Compound	Space group	System	Method	Remark	Result
zinc-blende Si$_{0.5}$Ge$_{0.5}$	F$\bar{4}$3m	substitutional C impurity at the Si site adjacent to a Ge vacancy defect, ordered alloy phase	HSE06	C_Si–v_Ge(0) can rearrange into a lower defect; shallow levels aren't counted	maximum stable defect charge q 0 e
α-Al$_2$O$_3$	-	substitutional Hf impurity at the Al site adjacent to an O vacancy defect	HSE06	shallow levels aren't counted	maximum stable defect charge q 3 e; minimum stable defect charge q -3 e
ZB GaAs	-	substitutional S impurity at the As site adjacent to an interstitial H atom	HSE06	shallow levels aren't counted	maximum stable defect charge q 2 e; minimum stable defect charge q 0 e
alpha-Ge	-	N–vacancy pair	HSE06	shallow levels aren't counted	maximum stable defect charge q 0 e; minimum stable defect charge q -3 e
zinc-blende CdTe	F$\bar{4}$3m	substitutional P impurity at the Te site adjacent to a substitutional P impurity at the Te site	HSE06	shallow levels aren't counted	maximum stable defect charge q 2 e; minimum stable defect charge q -2 e
InGaZnO4	P2/m	Li on Zn's site next to a vacancy of Zn, an ordered alloy	HSE06	the host may rearrange around Li_Zn–v_Zn(0); shallow levels aren't counted	maximum stable defect charge q 0 e
wurtzite GaN	P63mc	Sn on Ga's site next to interstitial H	HSE06	shallow levels aren't counted	maximum stable defect charge q 2 e; minimum stable defect charge q 0 e
cubic diamond (C)	-	As on a lattice site adjacent to an interstitial H atom	HSE06	As_C–H_i(+2) is lower with its parts further apart; shallow levels aren't counted	maximum stable defect charge q 2 e
4H-SiC	-	carbon divacancy	HSE06	shallow levels aren't counted	maximum stable defect charge q 4 e; minimum stable defect charge q -2 e
c-In$_2$O$_3$	-	substitutional C impurity at the O site adjacent to an O vacancy defect	HSE06	C_O–v_O(+8) may not be converged; the host may rearrange around C_O–v_O(+8); shallow levels aren't counted	maximum stable defect charge q 8 e
ordered Hf$_{0.5}$Zr$_{0.5}$O$_2$	Pc	substitutional Al impurity at the Hf site adjacent to a substitutional La impurity at the Hf site, ordered alloy phase	HSE06	the host may rearrange around Al_Hf–La_Hf(+2); shallow levels aren't counted	maximum stable defect charge q 2 e
diamond cubic Si	Fd$\bar{3}$m	Al on a lattice site adjacent to Se on a lattice site	HSE06	shallow levels aren't counted	maximum stable defect charge q 1 e; minimum stable defect charge q 0 e
rutile (TiO$_2$)	-	substitutional Nb impurity at the Ti site adjacent to an interstitial H atom	HSE06	sensitive to the host's soft mode; shallow levels aren't counted	maximum stable defect charge q 2 e; minimum stable defect charge q 0 e
alpha-quartz SiO$_2$	P3$_2$21	substitutional S impurity at the O site adjacent to an interstitial F atom	HSE06	S_O–F_i(+3) can rearrange into a lower defect; S_O–F_i(+3) may not be converged; the host may rearrange around S_O–F_i(+3); shallow levels aren't counted	maximum stable defect charge q 3 e
monoclinic HfO2	P21/c	interstitial Li	HSE06	shallow levels aren't counted	maximum stable defect charge q 1 e
MgO	Fm$\bar{3}$m	substitutional Li impurity at the Mg site adjacent to a substitutional Li impurity at the Mg site	HSE06	shallow levels aren't counted	maximum stable defect charge q 0 e; minimum stable defect charge q -2 e
zinc-blende InP	F-43m	Be on In's site next to Be on In's site	HSE06	the host may rearrange around Be_In–Be_In(0); shallow levels aren't counted	maximum stable defect charge q 0 e
monoclinic ZrO$_2$	-	substitutional Nb impurity at the Zr site adjacent to a substitutional Sc impurity at the Zr site	HSE06	shallow levels aren't counted	maximum stable defect charge q 1 e; minimum stable defect charge q -2 e